First-principles data

Sc4Sb3Se (space group Cmmm) was studied in HSE, where its unit cell volume equals 383.7 Å³ and its number of atoms in the cell equals 16.
R-phase FeBiO3 was studied in MACE-MPA-0 (machine-learned potential) (remark: not the ground state), where its unit cell volume (hexagonal axes, Z = 6) equals 394.0 Å³ and its volume per atom equals 13.13 Å³.
Within LDA, Na2S3 (space group Cmc21) is found to have a unit cell volume of 392.3 Å³, a number of formula units Z of 4 and a volume per atom of 19.62 Å³.
Within GGA-PBEsol, ordered InP0.5As0.5 (space group P3m1) is found to have a unit cell volume (4 atoms) of 107.1 Å³.
Within r²SCAN+D4, BiRhHf (space group F-43m) is found to have a unit cell volume (12 atoms) of 257.6 Å³.
Within vdW-DF3-opt2, heazlewoodite (Ni3S2) is found to have a unit cell volume (hexagonal axes, Z = 3) of 198.2 Å³.
MgEuSi (space group Pnma) was studied in r²SCAN, where its unit cell volume equals 285.0 Å³, its number of formula units Z equals 4 and its volume per atom equals 23.75 Å³.
Within PET-OMat-S (machine-learned potential), CrV2C2 (space group Cmc21) is found to have a unit cell volume of 191.1 Å³, a number of formula units Z of 4 and a volume per atom of 9.557 Å³.
LaIn3 (space group Pm-3m) was studied in PET-OMAD-S (machine-learned potential), where its unit cell volume (Z = 1) equals 103.9 Å³.
Within r²SCAN, VTi2ZrC4 (space group C2/m) is found to have a unit cell volume of 169.5 Å³, a number of formula units Z of 2 and a volume per atom of 10.59 Å³.
GaPt9Zr2 (space group P4/mmm) was studied in r²SCAN, where its unit cell volume (12 atoms) equals 190.0 Å³.
Cu2SiS3 (space group Cmc21) was studied in r²SCAN, where its unit cell volume equals 418.8 Å³, its number of formula units Z equals 4 and its volume per atom equals 17.45 Å³.
CdMgLi2N2 (space group R3m) was studied in GGA-PBEsol, where its unit cell volume (hexagonal axes) equals 203.5 Å³ and its number of formula units Z equals 3.
Within GGA-PBEsol, In3B3As2Sb4 (space group P3m1) is found to have a unit cell volume (Z = 1) of 270.8 Å³.
KPF6 (space group R-3m) was studied in GGA-PBE, where its unit cell volume (hexagonal axes) equals 351.1 Å³ and its number of formula units Z equals 3.
Within GGA-PBEsol, Fe3MoSi2 (space group P4/mmm) is found to have a unit cell volume (6 atoms) of 65.78 Å³.
Within GGA-PBEsol, AlAuTi (space group F-43m) is found to have a unit cell volume of 220.3 Å³ and a number of atoms in the cell of 12.
GaCr (space group Fd-3m) was studied in r²SCAN, where its unit cell volume equals 231.9 Å³, its number of formula units Z equals 8 and its volume per atom equals 14.49 Å³.
Within GGA-PBEsol, AlIn5As2P2Sb2 (space group Pm) is found to have a unit cell volume of 341.0 Å³ and a number of atoms in the cell of 12.
Within GGA-PBE, Al2Ga2NAs2P (space group Pm) is found to have a unit cell volume of 156.8 Å³, a number of formula units Z of 1 and a volume per atom of 19.60 Å³.
B2 CoTi was studied in r²SCAN, where its unit cell volume (Z = 1) equals 26.68 Å³ and its volume per atom equals 13.34 Å³.
Within SevenNet-l3i5 (machine-learned potential), zinc-blende SiGe (space group F-43m) is found to have a unit cell volume of 174.9 Å³ and a number of formula units Z of 4.
Ga4AuPtRh8Fe2 (space group I4/mmm) was studied in GGA-PBEsol, where its unit cell volume (Z = 2) equals 438.3 Å³ and its volume per atom equals 13.70 Å³.
HfCaN2 (space group R-3m) was studied in r²SCANh, where its unit cell volume (hexagonal axes, 12 atoms) equals 155.6 Å³ and its volume per atom equals 12.97 Å³.